Calculated properties

| Formula | Space group | System | measured | Theory | Result |
|---|---|---|---|---|---|
| Ca$_{2}$Ag$_{3}$InSn$_{4}$ | P$\bar{4}$m2, no. 115 | - | - | r2SCAN | density of states at the Fermi level 0.21 per eV per atom |
| graphite (C) | P63/mmc | at 300 K | thermal conductivity 168 W/(m K) (graphite, 293 K) | r2SCAN+rVV10 | κ$_{lat}$ 1100 W m⁻¹ K⁻¹; isotopically pure lattice thermal conductivity 1200 W m⁻¹ K⁻¹; lattice thermal conductivity κ$_{L}$ for 100 nm grains 250 W m⁻¹ K⁻¹; lattice thermal diffusivity 710 mm²/s; isochoric volumetric heat capacity 1.61 MJ/(m³ K); heat-capacity-weighted phonon–phonon linewidth in per cent of frequency 0.20 |
| Rb$_{2}$OsBr$_{6}$ | I4/mmm, no. 139 | - | - | r2SCAN+rVV10 | net magnetization 0.00 μB per atom |
| RbY(SeO$_{3}$)$_{2}$ | Pnma, no. 62 | - | - | r2SCAN | wavenumber of the highest-lying longitudinal polar phonon 884 cm-1 |